{"formula": "CaAgTeBr", "sg": "R-3m", "xc": "rev-vdW-DF2", "unit cell volume (hexagonal axes, 24 atoms) [Å³]": 700.9}
{"formula": "CrPS4 (chromium thiophosphate)", "sg": "C2/m", "xc": "r²SCAN+rVV10", "unit cell volume [Å³]": 485.8, "number of formula units Z": 4}
{"formula": "ZrMnFeIr5", "sg": "P4/mmm", "xc": "DFT-r2SCAN", "unit cell volume [Å³]": 116.0, "number of atoms in the cell": 8}
{"formula": "SnSi7", "sg": "Pmm2", "xc": "DFT (LDA)", "unit cell volume [Å³]": 167.7, "number of atoms in the cell": 8, "volume per atom [Å³]": 20.97}
{"formula": "Mg3W3Si4O10S6F2", "sg": "Cm", "xc": "r²SCAN+rVV10", "unit cell volume [Å³]": 776.2, "number of formula units Z": 2, "volume per atom [Å³]": 13.86}
{"formula": "NbNiAg", "sg": "P4/nmm", "xc": "DFT-r2SCAN", "unit cell volume (6 atoms) [Å³]": 91.50, "volume per atom [Å³]": 15.25}
{"formula": "LaNbO4", "sg": "I41/amd", "xc": "DFT-r2SCAN", "unit cell volume [Å³]": 395.3, "number of formula units Z": 4}
{"formula": "rhombohedral ScCuO2", "xc": "PET-OMAD-S (machine-learned potential)", "unit cell volume (hexagonal axes) [Å³]": 150.6, "number of atoms in the cell": 12, "volume per atom [Å³]": 12.55}
{"formula": "NaSrAs", "sg": "P63/mmc", "xc": "HSEsol", "unit cell volume (Z = 2) [Å³]": 156.5}
{"formula": "LiBaGdS3", "sg": "C2/m", "xc": "DFT-r2SCAN", "unit cell volume (24 atoms) [Å³]": 592.1}
{"formula": "Tb2Fe17N3", "sg": "R-3m", "xc": "DFT-r2SCAN", "unit cell volume (hexagonal axes) [Å³]": 823.0, "number of formula units Z": 3}
{"formula": "Rb6Au4BrCl", "sg": "I4/mmm", "xc": "DFT-PBEsol", "unit cell volume [Å³]": 777.6, "number of formula units Z": 2}
{"formula": "GeSn3Si2N8", "sg": "Pm", "xc": "PET-OMat-S (machine-learned potential)", "unit cell volume [Å³]": 196.8, "number of formula units Z": 1}
{"formula": "CrPdP", "sg": "P-62m", "xc": "DFT-r2SCAN", "unit cell volume (Z = 3) [Å³]": 127.8}
{"formula": "Sc2RhAl3", "sg": "P6_3/mmc", "xc": "DFT-r2SCAN", "unit cell volume (Z = 2) [Å³]": 205.6}
{"formula": "Cs2AgF4", "sg": "Cmce", "xc": "DFT-r2SCAN", "unit cell volume [Å³]": 595.3, "number of atoms in the cell": 28, "volume per atom [Å³]": 21.26}
{"formula": "AlB2P2Sb", "sg": "P3m1", "xc": "DFT-PBEsol", "unit cell volume [Å³]": 99.52, "number of formula units Z": 1}
{"formula": "LiCrTcO4", "sg": "Imm2", "xc": "r²SCAN+U", "unit cell volume (Z = 4) [Å³]": 291.8}
{"formula": "BaHfSe3", "sg": "P63cm", "xc": "r²SCANh", "unit cell volume [Å³]": 870.3, "number of formula units Z": 6}
{"formula": "CeIr2", "sg": "Fd-3m", "xc": "DFT (LDA)", "unit cell volume (Z = 8) [Å³]": 418.8}
{"formula": "RbHgTlCl6", "sg": "P312", "xc": "BLYP", "unit cell volume (9 atoms) [Å³]": 330.0, "volume per atom [Å³]": 36.66}
{"formula": "Y2PS", "sg": "R-3m", "xc": "DFT-r2SCAN", "unit cell volume (hexagonal axes, 12 atoms) [Å³]": 265.0}
{"formula": "Ba4Cu3AuAs4", "sg": "Imm2", "xc": "MACE-MPA-0 (machine-learned potential)", "unit cell volume (Z = 2) [Å³]": 631.7, "volume per atom [Å³]": 26.32}
{"formula": "Cr2MnSb3", "sg": "P6_3/mcm", "xc": "DFT-r2SCAN", "unit cell volume [Å³]": 257.2, "number of formula units Z": 2}